Sn4ZnS5 (I4/mmm) was studied in MACE-MPA-0 (machine-learned potential), where its cell volume V equals 509.9 Å³ and its number of atoms in the cell equals 20.

Cr1 Na1 Se2 (P-3m1) was studied in r2SCAN, where its cell volume V (Z = 1) equals 83.19 Å³.

Within PBEsol, rubidium chlorate (R3m) is found to have a cell volume V (hexagonal axes, Z = 3) of 263.6 Å³.

potassium orthostannate (P-43m) was studied in PBEsol, where its cell volume V (Z = 1) equals 170.9 Å³ and its volume per atom equals 18.99 Å³.

Within r2SCAN, lithium orthoniobate (P63mc) is found to have a cell volume V of 177.9 Å³ and a number of atoms in the cell of 16.

Cd6 S1 Se1 Te4 (P3) was studied in r2SCAN, where its cell volume V equals 388.6 Å³ and its number of formula units Z equals 1.

Within LDA, La6 O2 Pb3 (I4/mmm) is found to have a cell volume V (22 atoms) of 612.0 Å³.

Rh3Pt (I4/mmm) was studied in LDA, where its cell volume V equals 109.0 Å³, its number of atoms in the cell equals 8 and its volume per atom equals 13.62 Å³.

As2 O2 Se1 Sr2 Te2 (C2/m) was studied in MACE-MPA-0 (machine-learned potential), where its cell volume V equals 447.9 Å³ and its number of formula units Z equals 2.

Within MACE-MPA-0 (machine-learned potential), NiW2 (Fm-3m) is found to have a cell volume V of 189.3 Å³ and a number of formula units Z of 4.

Mn7Ru6 (C2) was studied in r2SCAN, where its cell volume V (Z = 2) equals 344.2 Å³.

Within SevenNet-l3i5 (machine-learned potential), sodium iodide (Fm-3m) is found to have a cell volume V (8 atoms) of 279.0 Å³.

Ag1 Au1 K2 S2 (C2/m) was studied in r2SCAN+D4, where its cell volume V equals 314.4 Å³ and its number of atoms in the cell equals 12.

B3 Be1 Ni2 (P63/mmc) was studied in r2SCAN, where its cell volume V (12 atoms) equals 89.28 Å³ and its volume per atom equals 7.440 Å³.

Hf1 Si4 Ta1 Ti2 (Pmm2) was studied in vdW-DF-cx (remark: doubtful), where its cell volume V equals 124.4 Å³ and its number of atoms in the cell equals 8.

Al7 Co6 Ga1 (Pm) was studied in r2SCAN, where its cell volume V equals 177.3 Å³, its number of formula units Z equals 1 and its volume per atom equals 12.67 Å³.

Within PBE, Al1 Ga1 In1 O6 Sc1 (Cm) is found to have a cell volume V of 245.0 Å³ and a number of atoms in the cell of 20.

At4 La4 Se3 Te1 (Cm) was studied in HSE06+D3(BJ), where its cell volume V equals 902.6 Å³, its number of atoms in the cell equals 24 and its volume per atom equals 37.61 Å³.

Ca2 Ir1 La1 (Cmcm) was studied in HSE06, where its cell volume V (Z = 4) equals 514.2 Å³ and its volume per atom equals 32.14 Å³.

Within r2SCAN, As1 Ba2 F1 O4 (Pnnm) is found to have a cell volume V of 555.8 Å³ and a number of formula units Z of 4.

Mg2C (P-3m1) was studied in PBEsol, where its cell volume V (Z = 2) equals 88.39 Å³.

Within r2SCAN, Cu5 S6 Zn3 (Cm) is found to have a cell volume V (28 atoms) of 481.6 Å³.

Within r2SCAN+D3(BJ)-ATM, Al6 Si5 (R-3c) is found to have a cell volume V (hexagonal axes, Z = 6) of 1257 Å³.

W2Ge3C5 (I-4m2) was studied in LDA, where its cell volume V equals 244.8 Å³, its number of atoms in the cell equals 20 and its volume per atom equals 12.24 Å³.